Calculated properties

Q: What does r2SCAN, harmonic give for YNbN2 in P63/mmc?
A: The edge wavenumber ratio ν_high/ν_low for the first gap in the r2SCAN lattice vibration spectrum (1 in the absence of a gap) is 1.53, the ZPVE (r²SCAN) is 69.3 meV/atom and the r2SCAN vibrational entropy at 298 K is 67.6 J/(mol K).

Q: What does r2SCAN, harmonic give for hexagonal calcium carbide CaC₆ in P6/mmm, no. 191?
A: The edge wavenumber ratio ν_high/ν_low for the first gap in the r2SCAN lattice vibration spectrum (1 in the absence of a gap) is 1, the ZPVE (r²SCAN) is 138.1 meV/atom and the r2SCAN vibrational entropy at 298 K is 74.9 J/(mol K).

Q: What does r2SCAN, harmonic give for trigonal calcium copper manganese sulfide Ca₇Cu₁₆MnS₁₆ in P-3m1, no. 164 (element: Mn)?
A: The edge wavenumber ratio ν_high/ν_low for the first gap in the r2SCAN lattice vibration spectrum (1 in the absence of a gap) is 1.08, the ZPVE (r²SCAN) is 32.1 meV/atom, the r2SCAN vibrational entropy at 298 K is 1364 J/(mol K), the average vibrational frequency of Mn (r2SCAN) is 86 1/cm, the mean force constant of Mn (r2SCAN) is 27 N/m and the one-dimensional root-mean-square displacement of manganese at 0 K from r2SCAN is 0.0624 angstrom.

Task: estimate the r2SCAN, harmonic result for cubic CSi in Pa-3, no. 205.
Answer: edge wavenumber ratio ν_high/ν_low for the first gap in the r2SCAN lattice vibration spectrum (1 in the absence of a gap) 1.17, ZPVE (r²SCAN) 103.5 meV/atom and r2SCAN vibrational entropy at 298 K 18.6 J/(mol K)
In the lab, CSi (phase not stated) shows a standard entropy of 16.6 J/(mol K) (298 K).

Q: What does r2SCAN, harmonic give for PdIn in Pm-3m?
A: The edge wavenumber ratio ν_high/ν_low for the first gap in the r2SCAN lattice vibration spectrum (1 in the absence of a gap) is 1, the ZPVE (r²SCAN) is 19.2 meV/atom and the r2SCAN vibrational entropy at 298 K is 89.8 J/(mol K).

Q: What does r2SCAN, harmonic give for hexagonal intermetallic ThAg₂ in P6/mmm, no. 191?
A: The edge wavenumber ratio ν_high/ν_low for the first gap in the r2SCAN lattice vibration spectrum (1 in the absence of a gap) is 1, the ZPVE (r²SCAN) is 17.5 meV/atom and the r2SCAN vibrational entropy at 298 K is 140.4 J/(mol K).

Q: What does r2SCAN, harmonic give for cubic ordered Sr₀.₇₅Ca₀.₂₅O in Pm-3m, no. 221?
A: The edge wavenumber ratio ν_high/ν_low for the first gap in the r2SCAN lattice vibration spectrum (1 in the absence of a gap) is 1, the ZPVE (r²SCAN) is 43.0 meV/atom and the r2SCAN vibrational entropy at 298 K is 53.4 J/(mol K).

Task: estimate the r2SCAN, harmonic result for orthorhombic perovskite NaO₃Ta in Pnma, no. 62 (element: Na).
Answer: edge wavenumber ratio ν_high/ν_low for the first gap in the r2SCAN lattice vibration spectrum (1 in the absence of a gap) 1.09, ZPVE (r²SCAN) 60.6 meV/atom, r2SCAN vibrational entropy at 298 K 110.0 J/(mol K), average vibrational frequency of Na (r2SCAN) 176 1/cm, mean force constant of Na (r2SCAN) 46 N/m and one-dimensional root-mean-square displacement of sodium at 0 K from r2SCAN 0.0674 angstrom

Q: What does r2SCAN+rVV10, harmonic give for orthorhombic intermetallic La₃PtSn in Pnma, no. 62?
A: The edge wavenumber ratio ν_high/ν_low for the first gap in the r2SCAN lattice vibration spectrum (1 in the absence of a gap) is 1, the ZPVE (r²SCAN) is 16.7 meV/atom and the r2SCAN vibrational entropy at 298 K is 240.0 J/(mol K).

Q: What does r2SCAN, harmonic give for monoclinic N₂OTiZn₂ in P2₁, no. 4?
A: The edge wavenumber ratio ν_high/ν_low for the first gap in the r2SCAN lattice vibration spectrum (1 in the absence of a gap) is 1.04, the ZPVE (r²SCAN) is 67.8 meV/atom and the r2SCAN vibrational entropy at 298 K is 117.6 J/(mol K).

Q: What does r2SCAN, harmonic give for orthorhombic intermetallic YZr₂Sn in Cmcm, no. 63?
A: The edge wavenumber ratio ν_high/ν_low for the first gap in the r2SCAN lattice vibration spectrum (1 in the absence of a gap) is 1, the ZPVE (r²SCAN) is 24.9 meV/atom and the r2SCAN vibrational entropy at 298 K is 150.0 J/(mol K).

Q: What does r2SCAN+rVV10, harmonic give for monoclinic scandium selenide Sc₆Se₅ in C2/m, no. 12?
A: The edge wavenumber ratio ν_high/ν_low for the first gap in the r2SCAN lattice vibration spectrum (1 in the absence of a gap) is 1, the ZPVE (r²SCAN) is 32.2 meV/atom and the r2SCAN vibrational entropy at 298 K is 360 J/(mol K).

Task: estimate the r2SCAN, harmonic result for rocksalt NTh in Fm-3m, no. 225.
Answer: edge wavenumber ratio ν_high/ν_low for the first gap in the r2SCAN lattice vibration spectrum (1 in the absence of a gap) 1.87, ZPVE (r²SCAN) 40.1 meV/atom and r2SCAN vibrational entropy at 298 K 59.0 J/(mol K)
Experiment gives NTh (Fm-3m) a standard entropy of 13.4 cal/(mol K) (single crystal, 298 K).

Task: estimate the harmonic phonons (r2SCAN, with PBEsol+U's Born charges) result for Ni3CoO4 in I4/mmm.
Answer: edge wavenumber ratio ν_high/ν_low for the first gap in the r2SCAN lattice vibration spectrum (1 in the absence of a gap) 1, ZPVE (r²SCAN) 57.1 meV/atom, r2SCAN vibrational entropy at 298 K 157.6 J/(mol K) and isochoric heat capacity at 298 K from r2SCAN harmonic lattice dynamics 164.0 J/(mol K)

Task: estimate the r2SCAN, harmonic result for hexagonal scandium palladium silicide Sc₂PdSi₃ in P6₃/mmc, no. 194.
Answer: edge wavenumber ratio ν_high/ν_low for the first gap in the r2SCAN lattice vibration spectrum (1 in the absence of a gap) 1.12, ZPVE (r²SCAN) 44.2 meV/atom and r2SCAN vibrational entropy at 298 K 157.2 J/(mol K)

Q: What does r2SCAN, harmonic give for LiCaSbSiO6 in P42/n?
A: The edge wavenumber ratio ν_high/ν_low for the first gap in the r2SCAN lattice vibration spectrum (1 in the absence of a gap) is 1.03, the ZPVE (r²SCAN) is 77.2 meV/atom, the r2SCAN vibrational entropy at 298 K is 147 J/(mol K) and the r2SCAN harmonic volumetric specific heat at 298 K is 3.03 MJ/(m³·K).

Q: What does r2SCAN, harmonic give for B2 AlPd in Pm-3m, no. 221 (element: Pd)?
A: The edge wavenumber ratio ν_high/ν_low for the first gap in the r2SCAN lattice vibration spectrum (1 in the absence of a gap) is 1.43, the ZPVE (r²SCAN) is 33.9 meV/atom, the r2SCAN vibrational entropy at 298 K is 65.2 J/(mol K), the average vibrational frequency of Pd (r2SCAN) is 106 1/cm, the mean force constant of Pd (r2SCAN) is 83 N/m and the one-dimensional root-mean-square displacement of palladium at 0 K from r2SCAN is 0.041 angstrom.

Q: What does r2SCAN, harmonic give for trigonal C₆Cu₃Ge₂Li₄ in P321, no. 150?
A: The edge wavenumber ratio ν_high/ν_low for the first gap in the r2SCAN lattice vibration spectrum (1 in the absence of a gap) is 1, the ZPVE (r²SCAN) is 91.8 meV/atom and the r2SCAN vibrational entropy at 298 K is 322 J/(mol K).

Q: What does r2SCAN, harmonic give for rhombohedral potassium zinc phosphide KZn₄P₃ in R-3m, no. 166?
A: The edge wavenumber ratio ν_high/ν_low for the first gap in the r2SCAN lattice vibration spectrum (1 in the absence of a gap) is 1, the ZPVE (r²SCAN) is 32.5 meV/atom and the r2SCAN vibrational entropy at 298 K is 281.6 J/(mol K).

Task: estimate the r2SCAN, harmonic result for high-temperature clinoenstatite (MgO₃Si) in C2/c, no. 15.
Answer: edge wavenumber ratio ν_high/ν_low for the first gap in the r2SCAN lattice vibration spectrum (1 in the absence of a gap) 1.02, ZPVE (r²SCAN) 92.5 meV/atom and r2SCAN vibrational entropy at 298 K 67.0 J/(mol K)
In the lab, MgO3Si (enstatite, Pbca) shows a standard entropy of 66.17 J/(mol K) (298 K, assessed for consistency with phase equilibria).

Task: estimate the r2SCAN, harmonic result for normal spinel Mg2TiO4 in Fd-3m.
Answer: edge wavenumber ratio ν_high/ν_low for the first gap in the r2SCAN lattice vibration spectrum (1 in the absence of a gap) 1.11, ZPVE (r²SCAN) 76.2 meV/atom and r2SCAN vibrational entropy at 298 K 100.8 J/(mol K)
Experimentally, it has a standard entropy of 115.1 J/(mol K) (298 K).

Q: What does r2SCAN, harmonic give for cubic intermetallic AcNi₂ in Fd-3m, no. 227?
A: The edge wavenumber ratio ν_high/ν_low for the first gap in the r2SCAN lattice vibration spectrum (1 in the absence of a gap) is 1, the ZPVE (r²SCAN) is 21.5 meV/atom and the r2SCAN vibrational entropy at 298 K is 127.5 J/(mol K).

Task: estimate the r2SCAN, harmonic result for CrB-type GaSc.
Answer: edge wavenumber ratio ν_high/ν_low for the first gap in the r2SCAN lattice vibration spectrum (1 in the absence of a gap) 1, ZPVE (r²SCAN) 31.1 meV/atom and r2SCAN vibrational entropy at 298 K 64.6 J/(mol K)

Q: What does r2SCAN+rVV10, harmonic give for Nb3Te4Se2 in C2/m?
A: The edge wavenumber ratio ν_high/ν_low for the first gap in the r2SCAN lattice vibration spectrum (1 in the absence of a gap) is 1.09, the ZPVE (r²SCAN) is 27.7 meV/atom and the r2SCAN vibrational entropy at 298 K is 327.6 J/(mol K).